First-principles data

| Crystal | Space group | Case | Method | Remark | Result |
|---|---|---|---|---|---|
| trigonal GaAlAs2 | P3m1, #156 | - | r2SCAN | - | ρ 4.485 g/cm³; average nearest-neighbor distance 2.454 Å; unit-cell edge length a 4.000 Å; unit-cell edge length c 6.588 Å; average Ga-site bond length (4 nearest neighbors) 2.459 Å |
| tetragonal In2C | I4/mmm, #139 | - | r2SCAN | - | ρ 5.77 g/cm³; energy relative to competing phases 253 meV per atom; atomisation energy per atom 3.88 eV per atom; DOS at EF 0.33 per eV per atom |
| monoclinic Zn2GeN2 | Pm, #6 | - | r2SCAN | - | ρ 6.26 g/cm³; energy relative to competing phases 50 meV per atom; atomisation energy per atom 3.50 eV per atom; DOS at EF 0.07 per eV per atom |
| MgAg4Ga4 | C2/m | - | r2SCAN | metallic, and in good metals electrons carry most of the heat | ρ 7.61 g/cm³; inverse volume compressibility 67.0 GPa; Debye temperature TD 168 K; minimal lattice thermal conductivity (k_min) 0.49 W/m-K |
| triclinic GaSi | P-1, #2 | - | r2SCAN | - | ρ 4.10 g/cm³; energy relative to competing phases 23 meV per atom; atomisation energy per atom 3.73 eV per atom; DOS at EF 0.09 per eV per atom |
| rhombohedral NiCd6 | R-3m, #166 | - | r2SCAN | - | ρ 9.007 g/cm³; average nearest-neighbor distance 2.798 Å; unit-cell edge length a 4.748 Å; unit-cell edge length c 20.77 Å; average distance from the Cd site to its first coordination shell 3.083 Å |
| monoclinic Hf6N5 | C2/m, #12 | - | r2SCAN | - | ρ 13.66 g/cm³; energy relative to competing phases 39 meV per atom; atomisation energy per atom 7.39 eV per atom; DOS at EF 0.33 per eV per atom |
| orthorhombic PrC12Br2 | Fmmm, #69 | - | r2SCAN+rVV10 | - | ρ 3.47 g/cm³; energy relative to competing phases 55 meV per atom; DOS at EF 0.10 per eV per atom |
| Fe62Co19B19 metallic glass | - | - | r2SCAN | a learned potential made the glass | mass density 7.576 g/cm³; average atomic coordination 12.32; avg. bond length 2.469 Å; formation energy per atom 0.018 eV per atom |
| monoclinic Ni6PtPd | Cm, #8 | - | PBEsol | - | ρ 11.69 g/cm³; average nearest-neighbor distance 2.535 Å; unit-cell edge length a 10.17 Å; unit cell dimension b 7.189 Å; unit-cell edge length c 8.035 Å; conventional-cell β 108.5 deg |
| rhombohedral Hf2MoCr3 | R-3m, #166 | - | optB88-vdW | - | ρ 10.85 g/cm³; energy relative to competing phases 16 meV per atom; DOS at EF 0.60 per eV per atom |
| orthorhombic K16Cd8OTe15 | Pmc21, #26 | - | r2SCAN+rVV10 | - | ρ 3.89 g/cm³; energy relative to competing phases 31 meV per atom; atomisation energy per atom 2.67 eV per atom |
| amorphous 66.3HfO2·28.4ZrO2·5.3Y2O3 | - | - | r2SCAN+rVV10 | a learned potential made the glass | mass density 7.98 g/cm³ |
| trigonal NaTlS | P3m1, #156 | - | r2SCAN | - | ρ 5.247 g/cm³; average nearest-neighbor distance 2.771 Å; unit-cell edge length a 4.090 Å; unit-cell edge length c 5.669 Å; average Na-site bond length (3 nearest neighbors) 2.733 Å |
| monoclinic Fe3CoB4 | Pm, #6 | - | r2SCAN | - | ρ 7.03 g/cm³; energy relative to competing phases 30 meV per atom; atomisation energy per atom 5.68 eV per atom; DOS at EF 0.41 per eV per atom |
| tetragonal Co4Au | I4/m, #87 | opposite spins on successive (001) layers | PBEsol | - | ρ 12.68 g/cm³; average nearest-neighbor distance 2.397 Å |